Simulation summary

- Al₂Pt₉W (P4/mmm, tetragonal), neutral V_Al, μ_Al at the Al-rich limit: r2SCAN unrelaxed formation energy 2.94 eV, change of net moment 0.0 μB
- Al₇BN₈ (Cm, monoclinic), neutral V_B, μ_B at the B-rich limit: r2SCAN unrelaxed formation energy 9.10 eV, change of net moment 3 μB
- Gd3GaO6 (Cmc21), neutral Ga vacancy, Ga-rich: r2SCAN unrelaxed formation energy 9.62 eV, change of net moment 1 μB
- Y₂SrSi₃O₁₀ (P1̄, triclinic), neutral V_O, 2i, frac. coords. 0.24 0.89 0.49, μ_O at the O-rich limit: r2SCAN unrelaxed formation energy 6.56 eV, change of net moment 0.0 μB
- L21 InZrPd₂, neutral V_Pd, μ_Pd at the Pd-rich limit: r2SCAN unrelaxed formation energy 1.50 eV, change of net moment 0.0 μB
- ZnBa₂As₂ (Ibam, orthorhombic), neutral V_As, μ_As at the As-rich limit: r2SCAN+rVV10 unrelaxed formation energy 3.56 eV
- Ag2MgGaF7 (Imma), neutral F vacancy, site 8h at 0 0.09 0.28, F-rich: r2SCAN unrelaxed formation energy 5.13 eV, change of net moment 1 μB
- Al₄Ga₂O₉ (P3̄c1, trigonal), neutral V_Ga, μ_Ga at the Ga-rich limit: r2SCAN unrelaxed formation energy 10.89 eV, change of net moment 3 μB
- SnMgAg₂S₄ (P4̄2m, tetragonal), neutral V_Ag, μ_Ag at the Ag-rich limit: r2SCAN unrelaxed formation energy 1.29 eV
- Th₃As₄ (I4̄3d, cubic), neutral V_As, μ_As at the As-rich limit: r2SCAN+rVV10 unrelaxed formation energy 3.46 eV
- K3Dy2YTe6 (C2/m), neutral Y vacancy, Y-rich: r2SCAN+rVV10 unrelaxed formation energy 7.72 eV
- AuPS₄ (P1̄, triclinic), neutral V_S, 2i, frac. coords. 0.33 0.97 0.83, μ_S at the S-rich limit: r2SCAN+rVV10 unrelaxed formation energy 2.03 eV, change of net moment 0.0 μB
- spinel Mg₂GeO₄, neutral V_O, μ_O at the O-rich limit: r2SCAN unrelaxed formation energy 5.53 eV, change of net moment 0.0 μB
- PtY₂Si₃ (P6/mmm, hexagonal), neutral V_Pt, μ_Pt at the Pt-rich limit: r2SCAN unrelaxed formation energy 3.27 eV, change of net moment 0.0 μB
- BaAlBO₃F₂ (P6̄2c, hexagonal), neutral V_O, μ_O at the O-rich limit: r2SCAN unrelaxed formation energy 7.09 eV, change of net moment 0.0 μB
- MgAg₂SiTe₄ (I4̄2m, tetragonal), neutral V_Mg, μ_Mg at the Mg-rich limit: r2SCAN+rVV10 unrelaxed formation energy 3.15 eV
- AuCu3-type In₃Sc (Pm3̄m, cubic), neutral V_In, μ_In at the In-rich limit: r2SCAN unrelaxed formation energy 0.69 eV, change of net moment 0.0 μB
- hexagonal Ti₅Si₃, neutral V_Si, μ_Si at the Si-rich limit: r2SCAN unrelaxed formation energy 4.14 eV
- cubic Mn₇CaO₁₂, neutral V_O, μ_O at the O-rich limit: r2SCAN+U unrelaxed formation energy 3.96 eV, change of net moment 2 μB
- Ga₂ZnO₄ (Imma, orthorhombic), neutral V_Ga, 4a site (0, 0, 0), Ga-rich conditions: r2SCAN unrelaxed formation energy 10.64 eV
- Y₂CoS₂O₁₄Te₂ (P1̄, triclinic), neutral V_S, μ_S at the S-rich limit: r2SCAN+U unrelaxed formation energy 14.91 eV, change of net moment 0.0 μB
- MgEuH₄ (Cmc2₁, orthorhombic), neutral V_Eu, μ_Eu at the Eu-rich limit: r2SCAN unrelaxed formation energy 3.93 eV, change of net moment -9 μB
- InGa7Sb8 (F-43m), neutral Ga vacancy, site 24g at 0.0 0.25 0.25, Ga-rich: r2SCAN+rVV10 unrelaxed formation energy 2.65 eV
- Bi₂Sr₂O₂Te₃ (C2/m, monoclinic), neutral V_Te, 4i, frac. coords. 0.37 0 0.28, μ_Te at the Te-rich limit: r2SCAN+rVV10 unrelaxed formation energy 2.42 eV, change of net moment 0.0 μB